First-principles data

Crystal  Space group  System  Functional  V/N [Å³ per atom]
orthorhombic In2N4ScY  Pmm2  uniaxial strain ∥ [001]: -3%  MS1  12.7
GaAl2NP2  Imm2  at 6 GPa  DFT-PBEsol  15.9